First-principles data

compound, symmetry, theory, resistivity times mean free path along worst axis [×10⁻¹⁶ Ω m²]
LaPt3Ge2, P63/mmc, r2SCAN, 27.0